Compound & Space group & System & Theory & Remark & Result \\
\hline
LiAlTe2 & I-42d & holes & HSE06+SOC & - & peak relaxation-time-normalized power factor at room temperature 7.9 ×10¹⁰ W/(m K² s); peak relaxation-time-normalized power factor at 600 K 24 ×10¹⁰ W/(m K² s); peak relaxation-time-normalized power factor at 900 K 36 ×10¹⁰ W/(m K² s) \\
TiTa2Fe3 & P4/mmm & neutral Ti vacancy, 24-atom cell & r²SCAN & doubtful & average outward breathing displacement of the defect's nearest neighbours -0.042 Å; maximum atomic displacement in the host lattice 0.044 Å \\
NbOsSn & F-43m & - & r²SCAN & - & logarithmic average phonon frequency ω_log in r2SCAN 13.3 meV; λL (clean limit, r2SCAN) 63 nm; intrinsic coherence length ξ0 from r²SCAN 17 nm; relative width of the superconducting gap distribution on the Fermi surface (r2SCAN functional) 14 %; λ⟨ω²⟩ (r2SCAN) 282 meV² \\
Si2Se & Cmcm & Br(Se) & r2SCAN+rVV10 with HSE06 band edges & - & number of singly occupied orbitals in the +1 charge state 0.00; number of singly occupied orbitals in the 0 charge state 1 \\
(100)-oriented BaLu2S4 surface & Pnma & - & r²SCAN & - & surface ionization energy 3.89 eV \\
MgV4O10·4H2O & P-1 & - & HSE06 & - & calculated band gap 3.18 eV \\
K3Cu8Te2S4 & C2/m & - & r²SCAN & - & formation energy from the elements -0.57 eV per atom \\
Ga4SnSb2S & I-42m & - & PBEsol & without LO-TO splitting & highest Γ-point phonon frequency 244 cm^-1 \\
bismuth titanium niobate & P21 & - & r2SCAN+rVV10 & - & total magnetic moment per atom 0.00 μB per atom \\
Sb4Te3 & R-3m & - & r2SCAN+rVV10 & - & formation energy from the elements -0.09 eV per atom \\
I-4 ZnIn2Te4(100) on F-43m AlSb(100) & - & - & r2SCAN+rVV10 & - & shortest interatomic distance across the interface 2.63 Å \\
(001)-oriented YCuOSe surface & P4/nmm & terminated by a half layer of Cu over Se, from the bulk band edges & r²SCAN & - & conduction band minimum below the vacuum level 3.40 eV \\
Hg2Mo2TeO9 & P21/c & - & HSE06 & - & calculated Eg^dir 2.77 eV \\
orthorhombic calcium stannate & - & V(Ca), Δμ at the growth limit of lowest defect ΔHf & r2SCAN with HSE06 band edges & further charges may be stable & formation energy in the +4 charge state with the Fermi level at the valence band maximum 2.23 eV; formation energy in the +2 charge state with the Fermi level at the valence band maximum 1.79 eV; formation energy in the +1 charge state with the Fermi level at the valence band maximum 3.39 eV; formation energy in the 0 charge state with the Fermi level at the valence band maximum 4.60 eV; formation energy in the -1 charge state with the Fermi level at the valence band maximum 5.46 eV; formation energy in the -2 charge state with the Fermi level at the valence band maximum 7.20 eV \\
KNdS2 & R-3m & Zr(Nd) & HSE06 & further charges may be stable; 4f levels left out & E(0/+) - E_VBM 2.81 eV; E_CBM - E(0/+) 0.31 eV \\
RbPuO4 & P21/c & - & r²SCAN & - & modulus of the Pu atomic spin moment with SO coupling 0.90 Bohr magnetons \\